Computed values

We ran HISS on Sr4Pt (space group P2/m) and found that its cell volume V is 236.4 Å³ and its number of atoms in the cell is 5.

We ran r2SCAN meta-GGA on MnHgRb$_2$Cl$_6$ (space group Fm$\bar{3}$m, No. 225) and found that its volume of the unit cell is 1097 Å³, its number of atoms in the cell is 40 and its volume per atom is 27.43 Å³.

We ran r2SCAN+rVV10 on AuK$_2$Sb (space group Cmcm, No. 63) and found that its conventional cell volume is 525.8 Å³ and its number of formula units Z is 4.

We ran r2SCAN+U on Sr4AlMoO8 (space group Cmmm) and found that its volume of the unit cell (28 atoms) is 373.8 Å³.

When Sn$_2$Mo$_2$LaC (space group P4/mmm, No. 123) is calculated with DFT (PBEsol), the unit cell volume is 113.7 Å³ and the number of atoms in the cell is 6.

When SnIn$_2$Rh$_2$ (space group P$\bar{3}$m1, No. 164) is calculated with r2SCAN+rVV10, the unit cell volume is 94.50 Å³ and the number of atoms in the cell is 5.

We ran r2SCAN meta-GGA on cubic ZrBaO$_3$ and found that its unit cell volume is 74.36 Å³ and its number of formula units Z is 1.

We ran SevenNet-0 (machine-learned potential) on Ga$_6$IrBa (space group P4/mmm, No. 123) and found that its conventional cell volume is 165.5 Å³, its number of formula units Z is 1 and its volume per atom is 20.69 Å³.